Computed values

We ran rVV10 on V4ZrS5Se5 (space group P3m1) (remark: another spin order may be lower) and found that its total moment μ_tot is 3.97 μB per formula unit.
When Pd2V3O9 (space group Cc) is calculated with PBE+U (remark: another spin order may be lower), the magnetic moment is 0.99 μB per formula unit.
When Mg2Rh (space group I4/mmm) is calculated with r2SCAN, the net moment per formula unit is 0.00 μB.
When Al2PbO4 (space group Pna21) is calculated with r2SCAN, the net magnetic moment is 0.00 μB per formula unit.
When β-U2N3 is calculated with r2SCAN, the total moment μ_tot is 3.0 μB per formula unit.
We ran r2SCAN on AlMn3 (space group I4/mmm) and found that its total magnetic moment per formula unit is 2.02 μB.
When PdSr2O3 (space group Immm) is calculated with PBE, the magnetic moment is 0.00 μB/formula unit.
When SnEuLi2 (space group Fm-3m) is calculated with r2SCAN+rVV10, the total magnetic moment per formula unit is 7.02 μB.